Simulation summary

Cd3ZnTe4 (P-43m), V on Zn's site; r2SCAN+rVV10 with HSE06 band edges; donor level (+/0) above Ev 0.85 eV; donor level (+/0) below Ec 0.87 eV
HgCd3Cl8 (R-3m), Cl vacancy, site 18h at 0.16 0.84 0.58; hybrid DFT (HSE06); transition level (+/-) above Ev 2.46 eV; transition level (+/-) below Ec 1.32 eV
chalcopyrite silver indium sulfide, Ag antisite on the In site; DD-RSH-CAM; transition level (+/-) above Ev 0.83 eV; transition level (+/-) below Ec 1.23 eV; double acceptor level (-/2-) above Ev 1.26 eV; double acceptor level (-/2-) below Ec 0.80 eV
defect chalcopyrite CdAl2Te4 (I-4), interstitial Te; r2SCAN+rVV10 with HSE06 band edges (remark: further charges may be stable); double donor level (2+/+) above Ev 0.64 eV; double donor level (2+/+) below Ec 1.94 eV; donor level (+/0) above Ev 0.70 eV; donor level (+/0) below Ec 1.88 eV; transition level (0/2-) above Ev 2.18 eV; transition level (0/2-) below Ec 0.39 eV
monoclinic K2ZrGe2O7 (C2/c, No. 15), H interstitial; r2SCAN with HSE06 band edges; transition level (+/-) above Ev 4.31 eV; transition level (+/-) below Ec 1.63 eV
orthorhombic CsTmZnSe3 (Cmcm, No. 63), Se vacancy, Wyckoff position 8f (0, 0.38, 0.56); r2SCAN+rVV10 with HSE06 band edges (remark: further charges may be stable; 4f levels left out); double donor level (2+/+) above Ev 1.07 eV; double donor level (2+/+) below Ec 2.00 eV; donor level (+/0) above Ev 1.19 eV; donor level (+/0) below Ec 1.88 eV
orthorhombic Sr2ScGaS5 (Cmc21, No. 36), Li-on-Sr substitution, position 4a, x/a = 0, y/b = 0.12, z/c = 0; DD-RSH-CAM; transition level (+/-) above Ev 1.10 eV; transition level (+/-) below Ec 2.46 eV
PtS (P42/mmc), N on S's site; r2SCAN with HSE06 band edges; donor level (+/0) above Ev 0.14 eV; donor level (+/0) below Ec 1.51 eV; acceptor level (0/-) above Ev 0.57 eV; acceptor level (0/-) below Ec 1.08 eV
Ca3InP3 (Pnma), Ca on In's site; hybrid DFT (HSE06) (remark: further charges may be stable); acceptor level (0/-) above Ev 0.02 eV; acceptor level (0/-) below Ec 1.66 eV
cubic zinc oxide (F-43m, No. 216), Zn interstitial; r2SCAN with HSE06 band edges (remark: further charges may be stable); double donor level (2+/+) above Ev 2.28 eV; double donor level (2+/+) below Ec 0.12 eV; donor level (+/0) above Ev 2.37 eV; donor level (+/0) below Ec 0.03 eV
amorphous TiO2, interstitial Fe, mean over sites; hybrid DFT (HSE06) (remark: this method failed its lab check; a learned potential made the glass; the carrier often lies away from the defect); double donor level (2+/+) above Ev 3.46 eV; double donor level (2+/+) below Ec 0.78 eV; donor level (+/0) above Ev 3.64 eV; donor level (+/0) below Ec 0.60 eV
silicon-I, Pt–Sn complex (Pt_{Si}–Sn_{Si}); DFT (r2SCAN); double donor level (2+/+) above Ev -0.06 eV; donor level (+/0) above Ev 0.25 eV; acceptor level (0/-) above Ev 0.77 eV
monoclinic Hf2TiS6 (C2/m, No. 12), Hf interstitial; hybrid DFT (HSE06) (remark: further charges may be stable); donor level (+/0) above Ev 1.31 eV; donor level (+/0) below Ec 0.00 eV
monoclinic IGZO (P2/m, No. 10), Sn–vacancy complex (Sn_{In}–V_{O}), chemically ordered alloy; DFT (r2SCAN); transition level (3+/+) above Ev 1.16 eV
monoclinic BaSc2Si3O10 (P21/m, No. 11), F-on-O substitution, Wyckoff 4f, x = 0.15, y = 0.61, z = 0.49; hybrid DFT (HSE06) (remark: further charges may be stable); transition level (+/-) above Ev 5.15 eV; transition level (+/-) below Ec 1.69 eV
tetragonal Mg4CdS5 (I-4m2, No. 119), Cr-on-Mg substitution; hybrid DFT (HSE06); double donor level (2+/+) above Ev 0.20 eV; double donor level (2+/+) below Ec 3.54 eV; donor level (+/0) above Ev 1.23 eV; donor level (+/0) below Ec 2.51 eV; acceptor level (0/-) above Ev 3.19 eV; acceptor level (0/-) below Ec 0.55 eV
rhombohedral lithium niobite (R3m, No. 160), N-on-O substitution, position 3a, x/a = 0, y/b = 0, z/c = 0.59; hybrid DFT (HSE06); acceptor level (0/-) above Ev 0.05 eV; acceptor level (0/-) below Ec 2.40 eV
monoclinic tin(II) monofluorophosphate (P21/c, No. 14), O antisite on the F site; hybrid DFT (HSE06); transition level (+/-) above Ev 1.06 eV; transition level (+/-) below Ec 3.39 eV
monoclinic Pt2SnS6 (C2/m, No. 12), Sn vacancy; r2SCAN+rVV10 with HSE06 band edges (remark: further charges may be stable); donor level (+/0) above Ev 0.36 eV; donor level (+/0) below Ec 1.56 eV; transition level (0/2-) above Ev 1.38 eV; transition level (0/2-) below Ec 0.55 eV
monoclinic iridium diphosphide (P21/c, No. 14), Ir vacancy; r2SCAN with HSE06 band edges (remark: further charges may be stable); acceptor level (0/-) above Ev 0.86 eV; acceptor level (0/-) below Ec 0.30 eV
cubic GaAl3P4 (P-43m, No. 215), vanadium-on-Ga substitution; r2SCAN with HSE06 band edges; donor level (+/0) above Ev 0.34 eV; donor level (+/0) below Ec 1.98 eV; acceptor level (0/-) above Ev 2.05 eV; acceptor level (0/-) below Ec 0.27 eV
AgCdAlTe3 (Cm), Si on Al's site; hybrid DFT (HSE06); donor level (+/0) above Ev 0.86 eV; donor level (+/0) below Ec 0.46 eV; acceptor level (0/-) above Ev 1.14 eV; acceptor level (0/-) below Ec 0.19 eV
hafnon (hafnium silicate), P-on-Si substitution; hybrid DFT (HSE06); transition level (+/-) above Ev 5.68 eV; transition level (+/-) below Ec 1.56 eV
molybdenite (molybdenum disulfide) (P63/mmc, No. 194), F–H complex (F_{S}–H_{i}); hybrid DFT (HSE06); transition level (2+/0) above Ev 0.13 eV; transition level (2+/0) below Ec 1.30 eV; acceptor level (0/-) above Ev 1.08 eV; acceptor level (0/-) below Ec 0.36 eV
triclinic Y3CuO6 (P-1, No. 2), Y vacancy, on the 2i (0.39, 0.47, 0.73) site; r2SCAN with HSE06 band edges (remark: further charges may be stable); double donor level (2+/+) above Ev 0.27 eV; double donor level (2+/+) below Ec 1.99 eV; donor level (+/0) above Ev 0.72 eV; donor level (+/0) below Ec 1.54 eV; acceptor level (0/-) above Ev 1.22 eV; acceptor level (0/-) below Ec 1.04 eV
monoclinic RhSbAs (P21/c, No. 14), As vacancy; r2SCAN with HSE06 band edges; acceptor level (0/-) above Ev 0.01 eV; acceptor level (0/-) below Ec 0.58 eV
wurtzite magnesium selenide, H interstitial; r2SCAN+rVV10 with HSE06 band edges; transition level (+/-) above Ev 2.09 eV; transition level (+/-) below Ec 1.59 eV
orthorhombic LiNb6Cl19 (Pmma, No. 51), O-on-Cl substitution, 4j, frac. coords. 0.05 0.5 0.34; r2SCAN+rVV10 with HSE06 band edges; donor level (+/0) above Ev 0.27 eV; donor level (+/0) below Ec 1.42 eV; acceptor level (0/-) above Ev 1.12 eV; acceptor level (0/-) below Ec 0.56 eV
orthorhombic HgCdTe2 (Pmn21, No. 31), Te interstitial; hybrid DFT (HSE06); double donor level (2+/+) above Ev 0.26 eV; double donor level (2+/+) below Ec 0.46 eV; donor level (+/0) above Ev 0.29 eV; donor level (+/0) below Ec 0.43 eV
hexagonal copper(I) thiocyanate (P63mc, No. 186), Cu interstitial; r2SCAN with HSE06 band edges; transition level (+/-) above Ev 1.25 eV; transition level (+/-) below Ec 1.95 eV; double acceptor level (-/2-) above Ev 1.73 eV; double acceptor level (-/2-) below Ec 1.47 eV; triple acceptor level (2-/3-) above Ev 3.01 eV; triple acceptor level (2-/3-) below Ec 0.19 eV
monoclinic Zn2GeSiN4 (P21, No. 4), C-on-N substitution, position 2a, x/a = 0.44, y/b = 0.87, z/c = 0.39; DD-RSH-CAM; acceptor level (0/-) above Ev 2.18 eV; acceptor level (0/-) below Ec 2.62 eV
monoclinic YSc3O6 (P21/m, No. 11), Mg-on-Y substitution; hybrid DFT (HSE06); transition level (+/-) above Ev 0.72 eV; transition level (+/-) below Ec 3.55 eV